AlN in #194 was studied in PET-MAD-S 1.6 (machine-learned potential), where its volume of the unit cell (4 atoms) equals 33.51 Å³ and its volume per atom equals 8.377 Å³.

MoRh in P4/mmm was studied in r2SCAN+rVV10, where its volume of the unit cell equals 28.91 Å³ and its number of formula units Z equals 1.

Zn2InGa in #123 was studied in rVV10 (remark: doubtful: it relaxed to a cell whose proportions differ from the given one's by over 8%), where its cell volume equals 80.89 Å³ and its number of formula units Z equals 1.

InN in #216 was studied in DFT-LDA, where its volume of the unit cell (Z = 4) equals 122.3 Å³.

SrHfSi3O9 in P-6c2 was studied in BLYP, where its unit-cell volume (Z = 2) equals 399.2 Å³.

Within PET-OMat-S (machine-learned potential), PdSnIn2 in Cmmm is found to have a volume of the unit cell of 205.4 Å³ and a number of formula units Z of 2.

Within HISS, ordered Ge0.2Sn0.8Se0.2Te0.8 in #107 is found to have a unit cell volume of 609.4 Å³ and a number of atoms in the cell of 20.

Within r2SCAN meta-GGA, ilmenite-type MnSnO3 is found to have a unit cell volume (hexagonal axes) of 362.0 Å³, a number of atoms in the cell of 30 and a volume per atom of 12.07 Å³.

Within GFN1-xTB (tight binding), alpha-Ti is found to have a conventional cell volume (2 atoms) of 36.59 Å³.

AgIn15Se16S8 in P1 was studied in r2SCAN+rVV10, where its volume of the conventional unit cell equals 1290 Å³ and its number of formula units Z equals 1.

Pt5Ga3 in #55 was studied in PET-MAD-S 1.6 (machine-learned potential), where its unit-cell volume equals 239.4 Å³ and its number of formula units Z equals 2.

ZnSnCl6 in R-3 was studied in GGA-PBE, where its cell volume V (hexagonal axes) equals 587.0 Å³ and its number of formula units Z equals 3.

Cd3MnS4 in P-43m was studied in r2SCAN+rVV10, where its cell volume (Z = 1) equals 192.9 Å³.

Within SCAN+rVV10, CdCl2-type CoCl2 is found to have a cell volume (hexagonal axes) of 184.2 Å³, a number of formula units Z of 3 and a volume per atom of 20.47 Å³.

Within r2SCAN meta-GGA, LaPd5Al2 in #139 is found to have a volume of the conventional unit cell of 264.3 Å³ and a number of formula units Z of 2.

Cu2NiO3 in #2 was studied in r2SCAN+U, where its unit cell volume equals 477.1 Å³, its number of formula units Z equals 8 and its volume per atom equals 9.940 Å³.